Simulation summary

According to r²SCAN+U+rVV10, monoclinic Bi$_{2}$FeO(SeO$_{3}$)$_{2}$Cl$_{3}$ in #11 has an electron mass within layers of 41 m_e, an electron density of states mass of 18 m_e, an effective density of conduction states at 300 K of 2e+21 per cm³, a distance to the next conduction band of its spin of 0.04 eV, a hole mass of 2.2 m_e and a hole mass within layers of 2.6 m_e.

According to r²SCAN+rVV10, CaGeCl4 in C2 has an electron mass within layers of 0.62 m_e, an electron density of states mass of 1.2 m_e, an effective density of conduction states at 300 K of 3.2e+19 per cm³, a distance to the next conduction band of 0.80 eV, a hole mass of 1.6 m_e and a hole mass within layers of 1.2 m_e.

According to r²SCAN+rVV10, orthorhombic LiHF in #69 has an electron mass within layers of 0.61 m_e, an electron density of states mass of 4.2 m_e, an effective density of conduction states at 300 K of 2.2e+20 per cm³, a distance to the next conduction band of 3.55 eV, a hole mass of 2.4 m_e and a hole mass within layers of 1.6 m_e.